First-principles data

Task: estimate the DFT (LDA) result for Au10ZnAgSb2 (I4/mmm, tetragonal) (remark: doubtful: it includes the strain energy of another functional's geometry).
Answer: energy relative to the composition-weighted average of Au5AgSb and Au5ZnSb in their P4/mmm forms 4.711 meV atom⁻¹